{"formula": "CuAl", "sg": "Pm-3m, No. 221", "case": "+0.8% biaxial strain in the (001) plane", "xc": "GGA-PBEsol", "remark": "doubtful: the k-mesh, or the interpolation on it, may be too coarse", "lowest optical phonon at the zone centre (negative if imaginary) [cm⁻¹]": 254.7}
{"formula": "LaWB4", "sg": "Pbam", "xc": "r²SCAN", "electrons per atom (filled shells, B 2p)": 2.5, "band centre from the valence band top (filled shells, B 2p) [eV]": -3.91}
{"formula": "Y₅ScN₆", "sg": "C2/m, No. 12", "case": "point defect O_N, site 8j at 0.24 0.34 0.75, in the growth that favours it most", "xc": "r2SCAN with HSE06 band edges", "remark": "further charges may be stable; Its formation energy is below zero at every Fermi level, so either the crystal takes up this defect in bulk, or a competing phase that would limit it isn't listed", "formation energy with Fermi level at valence band top (charge +1) [eV]": -1.83}
{"formula": "BaY₂O₄", "sg": "Pnma, No. 62", "case": "neutral point defect V_O, site 4c at 0.38 0.25 0.52, O-rich", "xc": "r²SCAN", "unrelaxed formation energy [eV]": 7.12, "change of net moment [μB]": 0.0}
{"formula": "BaCaLa₂Rh", "sg": "P4/mmm, No. 123", "xc": "r²SCAN", "field gradient Vzz (Rh) [×10²¹ V/m²]": -17.6, "field gradient's asymmetry (Rh)": 0.00}
{"formula": "chalcopyrite-type ZnSnP₂", "xc": "rVV10", "formation energy [eV/atom]": -0.21, "expt.": "formation enthalpy = -86.6 kJ/mol, or -0.224 eV/atom"}
{"formula": "MoPdPt", "sg": "Cmme, No. 67", "case": "2 + 2 superlattice", "xc": "SG4", "volume [Å³/atom]": 14.8}
{"formula": "InSeS glass (atomic ratio In:Se:S = 16:73:11)", "xc": "r2SCAN with HSE06's shift", "remark": "a learned potential made the glass", "refractive index at 1550 nm": 2.807}
{"formula": "Na₂CeCdO₄", "sg": "P2/m, No. 10", "xc": "r²SCAN", "vibrational free energy (50 K) [meV/atom]": 46, "vibrational free energy (100 K) [meV/atom]": 44, "vibrational free energy (200 K) [meV/atom]": 31, "vibrational free energy (298 K) [meV/atom]": 8, "vibrational free energy (600 K) [meV/atom]": -100, "vibrational free energy (1000 K) [meV/atom]": -302}
{"formula": "VSb2", "sg": "Fddd", "xc": "r²SCAN", "electrons per atom (filled shells, V 3d)": 4.0, "band centre from the Fermi level (filled shells, V 3d) [eV]": -1.86, "electrons per atom (filled shells, Sb 5s)": 1.7, "band centre from the Fermi level (filled shells, Sb 5s) [eV]": -9.71, "electrons per atom (filled shells, Sb 5p)": 3.4, "band centre from the Fermi level (filled shells, Sb 5p) [eV]": -3.69}
{"formula": "Ta2W2O11", "sg": "R-3m", "xc": "HSE", "calculated band gap [eV]": 4.34}
{"formula": "FeAmO3", "sg": "Pnma", "xc": "r2SCAN+U shifted to the HSE06 gap", "refractive index at long wavelengths": 2.31, "electronic permittivity": 5.35, "refractive index at 589 nm": 2.44, "birefringence at long wavelengths": 0.067, "birefringence at 589 nm": 0.103, "Abbe number": 9.6}
{"formula": "TlScGeCl6", "sg": "P312", "xc": "r2SCAN+SOC", "valence spin splitting [meV]": 0.00, "valence spin splitting coefficient α [eV Å]": 0.06, "conduction spin splitting [meV]": 61}
{"formula": "CaIn₂S₄", "sg": "Cccm, No. 66", "case": "point defect F_S, site 8l at 0.21 0.93 0", "xc": "r2SCAN with HSE06 band edges", "remark": "further charges may be stable", "zero phonon line (hole capture at charge -1) [eV]": 2.07, "relaxation energy (hole capture at charge -1) [eV]": 0.83, "mean phonon energy (hole capture at charge -1) [meV]": 22, "lower bound on the Huang Rhys factor (hole capture at charge -1)": 38.4, "classical barrier to nonradiative capture (hole capture at charge -1) [eV]": 0.46, "emission peak if radiative (hole capture at charge -1) [eV]": 1.24}
{"formula": "Cs₂RbSbF₆", "sg": "Fm-3m, No. 225", "xc": "HSE06+BSE", "binding energy of the lowest direct exciton [eV]": 1.587, "energy of the lowest bright exciton [eV]": 3.715, "onset of strong absorption (10 per μm) [eV]": 3.533, "reflectance at 589 nm [%]": 6.181, "refractive index at 589 nm": 1.662}
{"formula": "La₆MoO₁₂", "sg": "R-3, No. 148", "case": "+1.5% biaxial strain in the (10-10) plane", "xc": "GGA-PBEsol", "remark": "without LO-TO splitting", "highest zone-center phonon [cm-1]": 698}
{"formula": "Ca₁₂Al₁₄O₃₃", "sg": "I-4, No. 82", "case": "n-type carriers", "xc": "r2SCAN+SOC", "highest power factor over relaxation time (300 K) [×10¹⁰ W/(m K² s)]": 3.0, "highest power factor over relaxation time (600 K) [×10¹⁰ W/(m K² s)]": 8.2, "highest power factor over relaxation time (900 K) [×10¹⁰ W/(m K² s)]": 14}
{"formula": "GaGeCN", "sg": "P3m1, No. 156", "xc": "HSE", "calculated least direct gap [eV]": 3.06, "calculated band gap with spin-orbit coupling [eV]": 3.04}
{"formula": "Y₂FeC₂", "sg": "C2/m, No. 12", "xc": "r²SCAN", "density [g/cm³]": 5.34, "energy above competing phases [meV/atom]": 28, "cohesive energy [eV/atom]": 5.97, "states at Fermi level [per eV per atom]": 0.46}
{"formula": "CHN", "sg": "I4mm, No. 107", "xc": "r2SCAN+D3(BJ)", "lattice constant c [Å]": 4.275, "density [g/cm³]": 1.165, "mean distance to the nearest neighbour [Å]": 1.104}
{"formula": "BaAl4", "sg": "I4/mmm", "xc": "r²SCAN", "formation energy [eV/atom]": 0.04, "expt.": "formation enthalpy = -28 kcal/mol (298 K)"}
{"formula": "AgGa₂Ge₅", "sg": "Fmmm, No. 69", "xc": "LDA", "density of states within about 0.2 eV of the Fermi level [states/eV per atom]": 0.376}
{"formula": "Rb₄OICl", "sg": "Cmcm, No. 63", "xc": "HSE", "calculated least direct gap [eV]": 1.88, "calculated band gap with spin-orbit coupling [eV]": 1.88, "calculated least direct gap with spin-orbit coupling [eV]": 1.88}
{"formula": "ErNiAl₄", "sg": "Cmcm, No. 63", "xc": "r²SCAN", "remark": "metallic, and in good metals electrons carry most of the heat", "electronic thermal conductivity by Wiedemann Franz at 300 K [W/(m K)]": 42, "bulk over shear modulus": 1.55, "longitudinal sound speed [km/s]": 5.91, "transverse sound speed [km/s]": 3.48, "mean sound speed [km/s]": 3.86, "Debye temperature [K]": 448, "minimum lattice thermal conductivity [W/(m K)]": 1.1}